| crystal | space group | theory | result |
|---|---|---|---|
| Ru7Cu | Fm-3m | GFN1-xTB (tight binding) | unit-cell volume (Z = 4) 451.6 Å³ |
| Sn2Pb2SSe3 | R3m | MACE-MPA-0 (machine-learned potential) | unit-cell volume (hexagonal axes) 677.5 Å³; number of formula units Z 3 |